{"formula": "CsMo(AsO4)2", "sg": "P-1", "xc": "r²SCAN+U", "net magnetization [μB/atom]": 0.08}
{"formula": "Ti2NbNi2Zn2", "sg": "R-3m", "xc": "DFT (r2SCAN)", "mean atoms-in-molecules (AIM) charge on Ti [e]": 1.20, "mean atoms-in-molecules (AIM) charge on Nb [e]": 0.38, "mean atoms-in-molecules (AIM) charge on Ni [e]": -1.19, "mean atoms-in-molecules (AIM) charge on Zn [e]": -0.20}
{"formula": "L10 PdZn", "sg": "P4/mmm", "xc": "DFT (r2SCAN)", "elastic stiffness constant C11 [GPa]": 252, "elastic stiffness constant C12 [GPa]": 98.6, "elastic stiffness constant C13 [GPa]": 141, "elastic stiffness constant C33 [GPa]": 190, "elastic stiffness constant C44 [GPa]": 85.3, "elastic stiffness constant C66 [GPa]": 56.4}
{"formula": "B6Co65Fe14Zr15 glass", "xc": "DFT (r2SCAN)", "remark": "a learned potential made the glass", "harmonic lattice specific heat C_V at 100 K [J g⁻¹ K⁻¹]": 0.229, "harmonic lattice specific heat C_V at 150 K [J g⁻¹ K⁻¹]": 0.303, "harmonic lattice specific heat C_V at 200 K [J g⁻¹ K⁻¹]": 0.342, "harmonic lattice specific heat C_V at 250 K [J g⁻¹ K⁻¹]": 0.363, "harmonic lattice specific heat C_V at 300 K [J g⁻¹ K⁻¹]": 0.377, "harmonic lattice specific heat C_V at 400 K [J g⁻¹ K⁻¹]": 0.391}
{"formula": "C2HAg2ClN2S2", "sg": "P21/c", "xc": "r²SCAN+rVV10", "mean atoms-in-molecules (AIM) charge on Ag [e]": 0.54, "mean atoms-in-molecules (AIM) charge on C [e]": 0.32, "mean atoms-in-molecules (AIM) charge on N [e]": -0.77, "mean atoms-in-molecules (AIM) charge on H [e]": 0.20, "mean atoms-in-molecules (AIM) charge on S [e]": 0.14, "mean atoms-in-molecules (AIM) charge on Cl [e]": -0.65}
{"formula": "La4Cu5Sb8", "sg": "P4mm", "case": "121Sb Mössbauer parameters", "xc": "DFT (r2SCAN)", "mean IS (vs. InSb) [mm/s]": 0.21}
{"formula": "B20 RuGe", "sg": "P213", "xc": "r²SCAN+rVV10", "modulus of rigidity (G) [GPa]": 93, "modulus of elasticity [GPa]": 242}
{"formula": "AsSCl", "sg": "P21/m", "xc": "r²SCAN+D3(BJ)", "E_form [eV atom⁻¹]": -0.46}
{"formula": "Rb3Li2VF9", "sg": "C2/m", "xc": "r²SCAN+U", "E_hull [meV atom⁻¹]": 21, "density [g/cm³]": 3.69}
{"formula": "SrCdCl4", "sg": "I41/a", "xc": "r²SCAN+rVV10", "splitting of the top two valence bands [eV]": 0.00}
{"formula": "BaHgS2", "sg": "Pmc21", "case": "free carriers (electrons)", "xc": "r²SCAN with spin–orbit coupling", "Seebeck coefficient (1e+18 cm⁻³ doping, 600 K) [μV/K]": -472, "Seebeck coefficient (1e+19 cm⁻³ doping, 600 K) [μV/K]": -278, "Seebeck coefficient (1e+20 cm⁻³ doping, 600 K) [μV/K]": -111}
{"formula": "Mn2(SO4)(OH)2", "sg": "C2/c", "xc": "r²SCAN+U", "mean combined spin moment of each Mn atom and the polarization it induces [μ_B]": 5}
{"formula": "NaInSi2P4", "sg": "I-4", "xc": "hybrid DFT (HSE06)", "computed direct band gap [eV]": 1.72, "density [g/cm³]": 3.04, "decomposition energy (negative if stable) [meV atom⁻¹]": 96}
{"formula": "LaSc2Mg", "sg": "P4mm", "xc": "DFT (r2SCAN)", "EFG V_zz (La) [×10²¹ V/m²]": -15.3, "η_Q(La)": 0.00, "magnitude of e²qQ/h at the La site [MHz]": 76.4, "highest La NQR frequency [MHz]": 16.4, "EFG V_zz (Mg) [×10²¹ V/m²]": -0.41, "η_Q(Mg)": 0.00}
{"formula": "C2H7O8P2Yb", "sg": "P-1", "xc": "r²SCAN+rVV10 shifted to the HSE06 gap", "lowest photon energy with direct absorption coefficient α_dir ≥ 1 μm⁻¹ [eV]": 4.20, "computed onset energy in excess of the band gap E_g [eV]": 0.06, "lowest photon energy with direct absorption coefficient α_dir ≥ 10 μm⁻¹ [eV]": 4.31, "direct optical absorption coefficient α at λ = 589 nm [per μm]": 0.00, "limiting efficiency of a 0.5-micrometre-thick solar cell based on the direct absorption spectrum [%]": 0.0}
{"formula": "La2CoInO6", "sg": "P21/c", "case": "at a temperature of 600 K", "xc": "r²SCAN+U", "a-axis lattice thermal conductivity [W/m·K]": 2.4, "lattice thermal conductivity along the b axis [W/m·K]": 2.1, "κ_L along c [W/m·K]": 2.5}